First-principles data

Calculations on Ba<sub>5</sub>Te<sub>4</sub>Se [Immm] with r²SCAN+rVV10 yield a volume of the conventional unit cell of 834.8 Å³ and a number of formula units Z of 2. Calculations on Al<sub>3</sub>GaSb<sub>2</sub>Bi<sub>2</sub> [Fmm2] with DFT (r2SCAN) yield a volume of the conventional unit cell of 982.6 Å³ and a number of atoms in the cell of 32. Calculations on Ag<sub>3</sub>GaI<sub>4</sub> [P2] with r²SCAN+rVV10 yield a volume of the conventional unit cell (Z = 10) of 2581 Å³ and a volume per atom of 32.26 Å³. Calculations on Mg<sub>4</sub>TeSe<sub>2</sub>S [P-4m2] with DFT (r2SCAN) yield a volume of the conventional unit cell of 216.0 Å³ and a number of atoms in the cell of 8.